First-principles data

Sc4Ir2Rh (R-3m) was studied in r2SCAN, where its volume of the unit cell (hexagonal axes, 21 atoms) equals 389.8 Å³.

Within r2SCAN, TiP (P6_3/mmc) is found to have a volume of the unit cell (8 atoms) of 123.8 Å³.

Ga2InP2As (P3m1) was studied in r2SCAN, where its volume of the unit cell (6 atoms) equals 137.5 Å³ and its volume per atom equals 22.92 Å³.

MnCsO4 (Pnma) was studied in r2SCAN+rVV10, where its volume of the unit cell (Z = 4) equals 436.1 Å³.